Within SevenNet-l3i5 (machine-learned potential), Ti2GeSi3 (C2) is found to have a cell volume V of 174.9 Å³ and a number of formula units Z of 2.
Cd3SnS4 (P4/mmm) was studied in PET-OMAD-S (machine-learned potential), where its conventional cell volume (Z = 1) equals 164.8 Å³.
the Ca-Au-Cu compound Ca$_2$AuCu (Amm2) was studied in DFT (LDA), where its unit cell volume equals 181.5 Å³, its number of formula units Z equals 2 and its volume per atom equals 22.68 Å³.
Within DFT-HSE06, Cs2HfCl6 (P-3m1) is found to have a volume of the unit cell (Z = 1) of 296.2 Å³ and a volume per atom of 32.91 Å³.
Within rigid-ion Morse (force field), the magnesium zinc oxide MgZn$_3$O$_4$ (Imm2) is found to have a cell volume V of 174.1 Å³ and a number of atoms in the cell of 16.
K$_2$CrAs$_2$O$_8$ (Pba2) was studied in PBE+U, where its cell volume V equals 437.1 Å³, its number of formula units Z equals 2 and its volume per atom equals 16.81 Å³.
GeSiC (Imm2) was studied in DFT-PBEsol, where its unit cell volume (Z = 4) equals 170.7 Å³.
Within EAM (force field), the Ni-Ag-Cu compound Ni$_2$AgCu$_2$ (I4mm) is found to have a volume of the conventional unit cell (Z = 2) of 128.3 Å³ and a volume per atom of 12.83 Å³.
the Hf-Fe-Co compound Hf$_6$Fe$_5$Co (Immm) was studied in DFT-r2SCAN, where its cell volume equals 371.8 Å³ and its number of atoms in the cell equals 24.
B2 ZrRu (Pm$\bar{3}$m) was studied in PBE+SOC, where its cell volume V equals 34.98 Å³ and its number of formula units Z equals 1.
Within DFT-PBEsol, the Ti-W-Cu compound Ti$_4$WCu$_3$ (P4/mmm) is found to have a unit cell volume of 115.8 Å³ and a number of formula units Z of 1.
Within DFT-PBE, cubic double perovskite Sr$_2$AlTaO$_6$ is found to have a unit cell volume (Z = 4) of 484.4 Å³.